First-principles data

| compound | symmetry | system | theory | median mean free path of heat carriers [nm] | median phonon group velocity (heat-carrying modes) [km/s] | median lifetime of the phonons responsible for heat conduction [ps] |
|---|---|---|---|---|---|---|
| SrI2 | Pnma | at 300 K | r2SCAN+rVV10 | 23 | 1.4 | 14 |
| Rb₂Hf₃OF₁₂ | #166 | at a temperature of 600 K | r²SCAN | 5.4 | 2.0 | 2.6 |
| AgGeSiP₃ | #8 | at a temperature of 300 K | r²SCAN | 190 | 2.9 | 64 |
| Ba₂Ni(BO₃)₂ | #12 | at a temperature of 600 K | r2SCAN+U | 3.7 | 2.4 | 1.5 |
| Ca₂V₃O₈ | #173 | at a temperature of 300 K | r2SCAN+U | 13 | 2.9 | 3.5 |
| YAg₃P₂S₈ | #15 | at a temperature of 300 K | r²SCAN | 18 | 1.7 | 8.2 |
| Cs₂MnSe₂ | #72 | at a temperature of 300 K | r2SCAN+rVV10 | 10 | 1.5 | 5.5 |
| germanium disulfide | #137 | at a temperature of 600 K | r2SCAN+rVV10 | 25 | 3.8 | 6.0 |
| chalcopyrite BeGeAs₂ | - | at a temperature of 300 K | r²SCAN | 330 | 2.9 | 120 |
| CuGa₂AsS₂ | #119 | at a temperature of 600 K | r²SCAN | 65 | 2.6 | 21 |
| Sr₂MnN₃ | #64 | at a temperature of 600 K | r²SCAN | 12 | 2.9 | 3.7 |
| V3Si2O8 | Pc | at 600 K | r2SCAN+U | 36 | 4.5 | 7.3 |